DFT results

Q: What does r²SCAN+rVV10 give for orthorhombic MoO₃·H₂O (space group Cmc2₁)?
A: The min. optical phonon freq. is -60 cm-1 and the max. Gamma-point phonon frequency (incl. LO/TO splitting) is 3538 cm-1.

Task: estimate the DFT (PBEsol) result for trigonal In2 Mo1 S2 (space group P3m1).
Answer: ΔEf -0.56 eV atom⁻¹